Simulation summary

SiSn in P-3m1
functional: CHGNet 0.3.0 (machine-learned potential)
cell volume: 221.1 Å³
number of formula units Z: 4
volume per atom: 27.63 Å³

CaMn(CO₃)₂ in P-3
functional: r2SCAN+U
cell volume (Z = 1): 125.9 Å³

Tl₂PdI₄Br₂ in Pc
functional: r2SCAN+rVV10
cell volume: 603.9 Å³
number of formula units Z: 2
volume per atom: 33.55 Å³

Na₂B₂Te₃O₁₃ in P1
functional: r²SCAN
cell volume (20 atoms): 209.8 Å³
volume per atom: 10.49 Å³